Calculated properties

Ag(O2)F (Cmcm) by r2SCAN+rVV10 -> bulk over shear modulus 1.92, longitudinal sound speed 2.37 km/s, transverse sound speed 1.31 km/s, mean sound speed 1.46 km/s, Debye temperature 185 K, minimum lattice thermal conductivity 0.50 W/(m K)
BaSi₂S₅ (Fd-3m, No. 227) by r2SCAN+rVV10 -> bulk over shear modulus 2.17, longitudinal sound speed 4.41 km/s, transverse sound speed 2.35 km/s, mean sound speed 2.63 km/s, Debye temperature 268 K, minimum lattice thermal conductivity 0.60 W/(m K)
Ca₂LaFe₃O₈ (Pmc2₁, No. 26) by hybrid DFT (HSE06) -> sizes of the largest moments within atomic spheres (Fe) 3.93 μB, sizes of the largest moments within atomic spheres (O) 0.12 μB
Ni₃Zn₂ (R-3m, No. 166) by DFT (r2SCAN) -> nearest neighbours (Ni–Zn) 2.44 Å
TaRu₃ (Pm-3m, No. 221), (100) surface plane, TaRu-terminated, with 2 Ru beneath and, on the other side, terminated by 2 Ru, with TaRu beneath by DFT (r2SCAN) -> mean surface energy 3.07 J/m², mean tensile surface stress averaged over directions 3.8 N/m
Ti₈C₃N₂ (C2/m, No. 12) by DFT (r2SCAN) -> volume 12.0 Å³/atom
Hf3MnAl3Si2 (P-62m) by DFT (r2SCAN) -> theoretical band gap 0.00 eV
4H-PbI₂ by r2SCAN+rVV10 -> rms displacement along one axis at 0 K (Pb) 0.045 Å, rms displacement along one axis at 0 K (I) 0.050 Å
CuMg(SeO₄)₂ (P2₁/c, No. 14), (10-2) surface plane, O-terminated, with a half layer of Cu and O beneath by DFT (r2SCAN) -> moment within spheres of topmost atoms (Cu) 0.67 μB
GdI (R-3m) by r2SCAN+rVV10 -> plasma frequency 0.90 eV, rms Fermi velocity 2.48 ×10⁵ m/s, resistivity times mean free path 171 ×10⁻¹⁶ Ω m², lowest plasma frequency 0.59 eV, highest plasma frequency 1.02 eV, resistivity times mean free path along best axis 150 ×10⁻¹⁶ Ω m²
C₁₅H₁₂N₄OS (P-1, No. 2) by r2SCAN+rVV10 -> elastic constant (C11) 20.1 GPa, elastic constant (C12) 7.1 GPa, elastic constant (C13) 6.9 GPa, elastic constant (C22) 27.4 GPa, elastic constant (C23) 10.4 GPa, elastic constant (C33) 39.8 GPa
non-crystalline Hf-Ba-Si-Zr-O-N (cation ratio Hf:Ba:Si:Zr = 50:24:18:8, N/(N+O) = 0.22) by r2SCAN+rVV10 (remark: a learned potential made the glass) -> electronic dielectric constant 4.10, static dielectric constant 15.7